Simulation summary

crystal, symmetry, case, functional, result, lab value
GaAl₃, Pmmm, -, DFT-r2SCAN, energy above the convex hull 53 meV/atom; E_coh 3.35 eV atom⁻¹; DOS at the Fermi level 0.38 per eV per atom; unrenormalised electronic heat capacity coefficient 3.52 mJ/(mol K²); density ρ 3.87 g/cm3, -
SrZn₃As₃, P6₃/m, -, r²SCAN+rVV10, energy above the convex hull 140 meV/atom; E_coh 2.81 eV atom⁻¹; DOS at the Fermi level 0.37 per eV per atom; unrenormalised electronic heat capacity coefficient 6.09 mJ/(mol K²); density ρ 4.93 g/cm3, -
RhPd₂Pt, P4/mmm, -, DFT-r2SCAN, energy above the convex hull 48 meV/atom; E_coh 4.81 eV atom⁻¹; DOS at the Fermi level 1.10 per eV per atom; unrenormalised electronic heat capacity coefficient 10.36 mJ/(mol K²); density ρ 14.3 g/cm3; E_form (SOC) 0.024 eV atom⁻¹, -
Cr₂FeRhN, Pmm2, -, DFT-r2SCAN, energy above the convex hull 177 meV/atom; E_coh 4.64 eV atom⁻¹; DOS at the Fermi level 0.61 per eV per atom; unrenormalised electronic heat capacity coefficient 7.25 mJ/(mol K²); density ρ 7.79 g/cm3, -
Y₂RhGa₈, P4/mmm, -, DFT-r2SCAN, energy above the convex hull 32 meV/atom; E_coh 3.90 eV atom⁻¹; DOS at the Fermi level 0.34 per eV per atom; unrenormalised electronic heat capacity coefficient 8.8 mJ/(mol K²); density ρ 6.89 g/cm3, -
Ti2Cu3, P4/nmm, +2.4% biaxial strain in the (001) plane, PBEsol+DMFT, coefficient of the T-linear term in the electronic heat capacity 13.520 mJ/(mol K²), -
AgAuTe2, C2/m, -, r²SCAN+rVV10, energy above the convex hull 63 meV/atom; E_coh 3.01 eV atom⁻¹; DOS at the Fermi level 0.37 per eV per atom; unrenormalised electronic heat capacity coefficient 3.48 mJ/(mol K²); density ρ 9.33 g/cm3; E_form (SOC) -0.008 eV atom⁻¹, -
In, R3̄m, -, DFT-r2SCAN, E_coh 2.40 eV atom⁻¹; DOS at the Fermi level 0.39 per eV per atom; unrenormalised electronic heat capacity coefficient 0.93 mJ/(mol K²); density ρ 7.02 g/cm3, "In (I4/mmm): cohesive energy = 2.49 eV per atom (sublimation energy), Sommerfeld coefficient = 1.672 mJ/(mol K²); In (distorted fcc, I4/mmm): density = 7.3 g/cm³"
NiPt, Amm2, -, PBEsol+DMFT, coefficient of the T-linear term in the electronic heat capacity 21.96 mJ/(mol K²), "Pt0.5Ni0.5 (alloy, disordered fcc, Fm-3m): Sommerfeld coefficient = 12.81 mJ/(mol K²) (polycrystal, disordered, low-temperature specific heat)"
CoGaRhO4, P4122, -, r²SCAN+U, isochoric heat capacity C_V at T = 50 K 12.6 J/(mol K); isochoric heat capacity C_V at T = 100 K 44.1 J/(mol K); isochoric heat capacity C_V at T = 200 K 98.7 J/(mol K); isochoric heat capacity C_V at T = 298 K 129.5 J/(mol K); isochoric heat capacity C_V at T = 600 K 161.0 J/(mol K); isochoric heat capacity C_V at T = 1000 K 169.4 J/(mol K), -
CaCdO2, R-3m, -, DFT-PBEsol, entropy at 298.15 K 96.32 J/(mol K); one-third of the trace of the high-frequency dielectric tensor 4.758; mean long-wavelength refractive index 2.181; birefringence Δn (n_e − n_o) -0.045, -
YVO3, Pm-3m, -, PBEsol+DMFT, coefficient of the T-linear term in the electronic heat capacity 19.925 mJ/(mol K²), -